DFT results

When Cs<sub>2</sub>EuSnCl<sub>6</sub> (space group Fm-3m) is calculated with r²SCAN+rVV10, the highest Cl NQR frequency is 4.87 MHz.
We ran r2SCAN meta-GGA on Cs<sub>2</sub>KInH<sub>6</sub> (space group Fm-3m) and found that its highest H NQR frequency is 0.023 MHz.